Na2Mg2NiH6 (Pnma), V_Mg center | r²SCAN with HSE06 band edges (remark: further charges may be stable) | (−1/−2) CTL above the VBM: 1.37 eV | (−1/−2) CTL below the CBM: 1.24 eV
Ga7AlAs8 (F-43m), interstitial As | HSE06 | (+1/0) CTL above the VBM: 0.85 eV | (+1/0) CTL below the CBM: 0.61 eV | (0/−1) CTL above the VBM: 0.97 eV | (0/−1) CTL below the CBM: 0.49 eV
Sr5SeS4 (C2/m), V_Se center | DD-RSH-CAM (remark: further charges may be stable) | (+2/+1) CTL above the VBM: 2.09 eV | (+2/+1) CTL below the CBM: 1.98 eV | (+1/0) CTL above the VBM: 3.26 eV | (+1/0) CTL below the CBM: 0.81 eV
alpha-magnesium orthogermanate, Al_Ge center | r²SCAN with HSE06 band edges (remark: further charges may be stable) | (0/−1) CTL above the VBM: 2.08 eV | (0/−1) CTL below the CBM: 3.40 eV
Ag2SnTe2S (Cmc21), N_Te center | HSE06 | (0/−1) CTL above the VBM: 0.15 eV | (0/−1) CTL below the CBM: 0.44 eV
Ca2PtSnO6 (P21/c), Pt_Ca center | r²SCAN with HSE06 band edges (remark: further charges may be stable) | (+2/+1) CTL above the VBM: 1.07 eV | (+2/+1) CTL below the CBM: 1.68 eV | (+1/0) CTL above the VBM: 1.48 eV | (+1/0) CTL below the CBM: 1.28 eV
Y2(CN2)3 (yttrium carbodiimide) (R-3c), Mg_Y center | DD-RSH-CAM (remark: further charges may be stable) | (0/−1) CTL above the VBM: 1.64 eV | (0/−1) CTL below the CBM: 5.10 eV
InAlSb2 (P-4m2), Si on Al's site | DD-RSH-CAM | (+1/0) CTL above the VBM: 1.21 eV